Simulation summary

| Formula | Space group | Method | Result |
|---|---|---|---|
| cubic ZnTe | - | PET-MAD-S 1.6 (machine-learned potential) | volume of the conventional unit cell (8 atoms) 228.2 Å³ |
| BaBON | P2<sub>1</sub>/c | HSE | volume of the conventional unit cell (Z = 12) 715.2 Å³; volume per atom 14.90 Å³ |
| TiWO<sub>4</sub> | Imm2 | GGA-PBEsol | volume of the conventional unit cell (Z = 2) 192.5 Å³ |
| PbRbI<sub>2</sub>Br | P4/mmm | GGA-PBE | volume of the conventional unit cell 244.6 Å³; number of formula units Z 1; volume per atom 48.93 Å³ |
| WTi<sub>3</sub> | Immm | r²SCAN | volume of the conventional unit cell 133.8 Å³; number of atoms in the cell 8 |
| YThC2 | R-3m | r²SCAN | volume of the conventional unit cell (hexagonal axes, 12 atoms) 214.9 Å³; volume per atom 17.91 Å³ |
| Ca<sub>3</sub>Li | Pm-3m | GGA-PBEsol | volume of the conventional unit cell (Z = 1) 144.5 Å³; volume per atom 36.12 Å³ |
| InNaCs<sub>2</sub>F<sub>6</sub> | Fm-3m | MACE-MPA-0 (machine-learned potential) | volume of the conventional unit cell 743.4 Å³; number of formula units Z 4; volume per atom 18.59 Å³ |
| GeTe | P2<sub>1</sub>3 | r²SCAN | volume of the conventional unit cell 227.6 Å³; number of formula units Z 4 |
| WTaSi<sub>4</sub> | P-1 | LDA | volume of the conventional unit cell 81.73 Å³; number of atoms in the cell 6; volume per atom 13.62 Å³ |
| Al<sub>2</sub>MgO<sub>4</sub> spinel | Fd-3m | SCAN | volume of the conventional unit cell (Z = 8) 524.6 Å³ |
| Zn2SnS4 | I-4 | GGA-PBEsol | volume of the conventional unit cell 303.7 Å³; number of atoms in the cell 14 |
| CsNaPO3F | P21/m | r²SCAN | volume of the conventional unit cell 241.6 Å³; number of formula units Z 2 |
| LiAuPd<sub>6</sub> | P4/mmm | r²SCAN | volume of the conventional unit cell 119.2 Å³; number of atoms in the cell 8 |
| SnLi<sub>8</sub>O<sub>6</sub> | R-3 | GGA-PBEsol | volume of the conventional unit cell (hexagonal axes, Z = 3) 393.9 Å³; volume per atom 8.753 Å³ |
| BePt<sub>4</sub>Pd<sub>6</sub>Co<sub>4</sub> | I4/mmm | GGA-PBEsol | volume of the conventional unit cell 395.4 Å³; number of formula units Z 2; volume per atom 13.18 Å³ |
| W2Mo5 | C2/m | r²SCAN | volume of the conventional unit cell 220.1 Å³; number of atoms in the cell 14; volume per atom 15.72 Å³ |
| YScCS | P-3m1 | PET-MAD-S 1.6 (machine-learned potential) | volume of the conventional unit cell (Z = 2) 138.6 Å³ |
| PuPbTlBr<sub>6</sub> | P-31c | r²SCAN+U | volume of the conventional unit cell 713.2 Å³; number of atoms in the cell 18; volume per atom 39.62 Å³ |
| TaTiGe<sub>2</sub>Si<sub>2</sub> | F222 | PET-OMat-S (machine-learned potential) | volume of the conventional unit cell (Z = 4) 368.4 Å³ |
| LuV<sub>31</sub>C<sub>31</sub>H | C2/m | r²SCAN | volume of the conventional unit cell (128 atoms) 1158 Å³; volume per atom 9.050 Å³ |
| Rb<sub>2</sub>AsS<sub>3</sub> | C2/m | r²SCAN | volume of the conventional unit cell 829.4 Å³; number of atoms in the cell 24 |
| AgCu<sub>3</sub> | I4/mmm | HSE | volume of the conventional unit cell (Z = 2) 108.0 Å³ |
| Mo<sub>2</sub>HfSi<sub>2</sub>C<sub>5</sub> | P3m1 | PET-OMAD-S (machine-learned potential) | volume of the conventional unit cell (Z = 1) 123.7 Å³ |